## VTe2, sheet, two layers, turned 180°, Te over Te
LDA results
largest spin moment on one atom: 0.628 μB
binding energy of the two layers: 0.114 J/m²